Calculated properties

Task: estimate the DFT-PBEsol result for Ga2Sc2YN5 in R-3m, rhombohedral.
Answer: cell volume V (hexagonal axes) 332.2 Å³, number of formula units Z 3 and volume per atom 11.07 Å³

Q: What does DFT (r2SCAN) give for SnAu2Sb2 in R-3m, rhombohedral?
A: The volume of the conventional unit cell (hexagonal axes) is 361.4 Å³, the number of atoms in the cell is 15 and the volume per atom is 24.09 Å³.

Task: estimate the DFT-PBEsol result for Co2CaO4 in P2_1/m, monoclinic.
Answer: unit-cell volume 147.1 Å³ and number of atoms in the cell 14

Q: What does DFT-PBEsol give for VS2 (vanadium(IV) sulfide) in P4_2/mnm, tetragonal?
A: The volume of the unit cell is 100.8 Å³ and the number of formula units Z is 2.

Task: estimate the BLYP result for MgPb2S3 in Immm.
Answer: unit cell volume 310.8 Å³ and number of formula units Z 2

Task: estimate the MACE-MPA-0 (machine-learned potential) result for PbCaRuO4 in I4mm.
Answer: unit cell volume (Z = 2) 191.1 Å³ and volume per atom 13.65 Å³

Q: What does DFT (r2SCAN) give for PbGe4Si7 in Cm?
A: The unit cell volume (Z = 2) is 535.4 Å³ and the volume per atom is 22.31 Å³.

Task: estimate the hybrid DFT (HSE06) result for MgHfNi2 in Cmmm.
Answer: unit cell volume 123.2 Å³, number of formula units Z 2 and volume per atom 15.40 Å³

Q: What does DFT (LDA) give for Hg3STeSe in P2_1, monoclinic?
A: The conventional cell volume is 343.9 Å³ and the number of formula units Z is 2.

Task: estimate the DFT (r2SCAN) result for Ca4LiP3N6 in Im-3m, cubic.
Answer: unit cell volume 411.2 Å³ and number of atoms in the cell 28

Task: estimate the MACE-MPA-0 (machine-learned potential) result for Na2Se5 in C2/m, monoclinic.
Answer: volume of the conventional unit cell 372.7 Å³ and number of formula units Z 2

Task: estimate the DFT-PBE result for ScB4N5 in R3m, rhombohedral.
Answer: volume of the unit cell (hexagonal axes) 219.3 Å³ and number of formula units Z 3

Task: estimate the DFT (r2SCAN) result for AuRbSe in Cmcm, orthorhombic.
Answer: volume of the conventional unit cell (12 atoms) 395.5 Å³ and volume per atom 32.96 Å³

Q: What does rSCAN give for TiZrBa2O6 in P4mm, tetragonal?
A: The unit-cell volume is 139.3 Å³ and the number of atoms in the cell is 10.

Q: What does GFN1-xTB (tight binding) give for In2GaBN4 in Pm, monoclinic?
A: The unit-cell volume (8 atoms) is 105.2 Å³.

Task: estimate the LAK result for AgCo2Nb in Fm-3m, cubic.
Answer: unit cell volume 227.4 Å³, number of formula units Z 4 and volume per atom 14.21 Å³